First-principles data

Au2YBa (P4/mmm, #123) | PET-OMat-S (machine-learned potential) (remark: without LO-TO splitting) | highest phonon wavenumber at q = 0 (without LO–TO splitting): 127 1/cm
(100)-oriented InAu2Dy2 surface (P4/mbm, #127), outermost layer Au, subsurface Dy | DFT-r2SCAN | work function: 3.9 eV
Sn2STe (R-3m) | DFT-r2SCAN | volumetric mass density: 5.853 g/cc | average nearest-neighbour interatomic distance: 3.018 Å | cell length a: 4.314 Å | cell parameter along the c axis: 41.94 Å | ⟨dNN⟩ (Sn site, 6-fold coordination): 3.046 Å
Ta4SiTe4 (Pbam) | DFT-r2SCAN | formation energy from the elements: -0.6 eV/atom
hexagonal La2O3 (P-3m1, #164), oxygen divacancy (V_O–V_O) | DFT-HSE06 | magnetic moment (q = +3): 1 Bohr magnetons | magnetic moment (q = +1): 1 Bohr magnetons | magnetic moment (q = 0): 0 Bohr magnetons | magnetic moment (q = -1): 1 Bohr magnetons
AcNa3O3 (Pm-3m, #221) | DFT-r2SCAN | electric field gradient asymmetry η at the oxygen nucleus: 0.00 | magnitude of e²qQ/h at the O site: 3.76 MHz | position of the highest-frequency peak in the oxygen NQR spectrum: 1.13 MHz
PtSnS4 (P3m1, #156), neutral Ar interstitial, calculated in a cell of 24 atoms | rev-vdW-DF2 | largest host-atom relaxation distance: 0.385 Å
SnCu2Ag (I-4m2, #119) | DFT-r2SCAN | volumetric mass density: 9.374 g/cc | average nearest-neighbour interatomic distance: 2.784 Å | cell length a: 3.937 Å | cell parameter along the c axis: 8.085 Å | ⟨dNN⟩ (Sn site, 12-fold coordination): 2.809 Å
wolframite-type NiWO4(010) grown on monoclinic ZnWO4(010) | r²SCAN+rVV10 | ideal work of separation (W_sep): 1.17 J/m2 | shortest nearest-neighbor distance across the interface: 2.24 Å | interface dipole Δ: 0.243 eV
TiO2 (I4/m, #87) | a learned potential, on slabs that it relaxed and DFT didn't | average surface energy of the equilibrium crystal shape from slabs relaxed with a machine-learned potential rather than DFT: 0.87 J/m2 | surface area share of the dominant form in the equilibrium morphology (slabs relaxed by ML potential, not DFT): 40 % | flatness of the Wulff polyhedron based on surface slabs relaxed only with a machine-learned force field: 1 | equilibrium crystal shape (ECS) elongation from MLFF-relaxed slabs without DFT relaxation: 1.83 | Wulff particle sphericity Ψ (surface slabs relaxed by a machine-learning force field, not DFT): 0.90
FePS (Pmn2_1, #31) | DFT-r2SCAN | magnitude of e²qQ/h at the S site: 13.5 MHz | position of the highest-frequency peak in the sulfur NQR spectrum: 6.76 MHz
YLa3Ge2C (Immm, #71) | DFT-r2SCAN | L*: 70 | a*: 1 | CIELAB b*: 0.00 | CIE 1976 a,b chroma: 1
NbInS2 (P6_3/mmc, #194) | DFT-r2SCAN | magnitude of e²qQ/h at the Nb site: 27.2 MHz | position of the highest-frequency peak in the niobium NQR spectrum: 4.53 MHz | EFG tensor eigenvalue Vzz for S: -0.53 ×10²¹ V/m² | electric field gradient asymmetry η at the sulfur nucleus: 0.00 | magnitude of e²qQ/h at the S site: 0.883 MHz | position of the highest-frequency peak in the sulfur NQR spectrum: 0.442 MHz
GaFe4Ti (F-43m, #216) | DFT-r2SCAN | ⟨V_Bader⟩(Ti): 10.4 Å³ | ⟨V_Bader⟩(Fe): 12.8 Å³ | ⟨V_Bader⟩(Ga): 14.8 Å³
BaGeSe3 (P2_1/c, #14) | r²SCAN+rVV10 shifted to the HSE06 gap | long-wavelength refractive index: 2.51 | ε∞: 6.32 | refractive index n (λ = 589 nm): 2.74 | birefringence in the long-wavelength limit: 0.247 | Δn(589 nm): 0.365 | direct absorption onset at α = 1 μm⁻¹: 2.72 eV
cubic ScPd3(110) grown on B20 PdGa(110) | r²SCAN+rVV10 | ideal work of separation (W_sep): 3.60 J/m2 | shortest nearest-neighbor distance across the interface: 2.46 Å | work function of ScPd3 minus that of PdGa: 0.106 eV
VTaO4 (I4_1md, #109) | r²SCAN+U | incompressibility: 231 GPa
(001)-oriented AuRh4Mg5 surface (P4/mmm, #123), outermost layer half a layer of Au, subsurface Mg | DFT-r2SCAN | mean tensile surface stress (τ11 + τ22)/2: 1.2 N/m
AgTlTe3 (C2/c, #15) | r²SCAN+rVV10 shifted to the HSE06 gap | n at 589 nm along the indicatrix axis 44° from the crystallographic c axis: 4.51 | 589 nm refractive index along an indicatrix axis inclined at 32° to a: 3.75 | index of refraction along b at a wavelength of 589 nm: 5.18
V2TaMgO6 (P1, #1) | r²SCAN+U | Ta–O nearest-neighbor distance: 1.93 Å | Mg–O nearest-neighbor distance: 1.99 Å | V–O nearest-neighbor distance: 2.01 Å
RbHIF7 (P-1) | DFT-r2SCAN | energy above hull (E_hull): 0.0 meV atom⁻¹ | crystal binding energy relative to isolated atoms: 3.06 eV/atom | volumetric mass density: 3.85 g/cc | formation energy E_f calculated with spin–orbit coupling (SOC): -2.002 eV/atom
scheelite-type CsTcO4 (I41/a) | DFT-r2SCAN | formation energy from the elements: -1.9 eV/atom
SnScLi (F-43m, #216), temperature: 300, mass of: Sn, mass: 72.6 | Boltzmann equation in PET-MAD, on a structure that the potential relaxed and DFT didn't, with Sn's mass set to 72.6 | proportion of lattice thermal conductivity due to intermode tunnelling at 300 K (Boltzmann transport, ML interatomic potential, modified mass for one element): 0.29 % | relative contribution of four-phonon processes to the scattering of heat-carrying modes at 300 K, from the Boltzmann transport equation with a machine-learned potential and one element's atomic mass modified: 17.5 % | Λ50 at 300 K (phonon BTE, MLIP, mass of one element changed): 469.3 nm | lattice thermal conductivity along the a axis at 300 K from the Boltzmann transport equation using a machine learning interatomic potential, with the mass of one element altered: 19.13 W/mK | MLIP-based phonon thermal conductivity in the b direction at 300 K from Boltzmann transport theory with one element's mass artificially altered: 19.13 W/mK | κ_lat,c (300 K, BTE, ML potential, mass substitution on one element): 19.13 W/mK
HfNaRb2OF5 (I4mm, #107) | DFT-r2SCAN | basal-plane hole effective mass: 3.9 m0 | mh* (∥ c): 13 m0